## Ti8Nb [P6/mmm, No. 191]
r2SCAN+rVV10 results
shear modulus: 49 GPa
Young's modulus: 128 GPa

## ZrCuGeSi [P4/nmm, No. 129]
r²SCAN results
shear modulus: 86 GPa
Young's modulus: 212 GPa

## HfTi2B6 [P6/mmm, No. 191]
r2SCAN+rVV10 results
shear modulus: 259 GPa
Young's modulus: 584 GPa

## Sc2CO [R-3m, No. 166]
r²SCAN results
shear modulus: 128 GPa
Young's modulus: 308 GPa
Poisson ratio: 0.20
density: 4.09 g/cm³
hydrostatic bulk modulus: 173 GPa
universal anisotropy index: 0.11

## ScMg2Au3 [P-3m1, No. 164]
r²SCAN results
shear modulus: 35.3 GPa
Young's modulus: 94.7 GPa
Poisson ratio: 0.34
density: 10.4 g/cm³
hydrostatic bulk modulus: 99.5 GPa
universal anisotropy index: 1.1

## ZrTi2Ru3 [P4/mmm, No. 123]
r²SCAN results
shear modulus: 101 GPa
Young's modulus: 263 GPa
Poisson ratio: 0.30
density: 8.82 g/cm³
hydrostatic bulk modulus: 214 GPa
universal anisotropy index: 0.43

## Ti2VGa2 [P4/mbm, No. 127]
r²SCAN results
shear modulus: 92.0 GPa
Young's modulus: 222 GPa
Poisson ratio: 0.21
density: 5.98 g/cm³
hydrostatic bulk modulus: 126 GPa
universal anisotropy index: 0.52

## Zn2GaSiAs4 [I-42m]
r²SCAN results
shear modulus: 27.8 GPa
Young's modulus: 73.8 GPa
Poisson ratio: 0.33
density: 5.01 g/cm³
hydrostatic bulk modulus: 71.9 GPa
universal anisotropy index: 1.1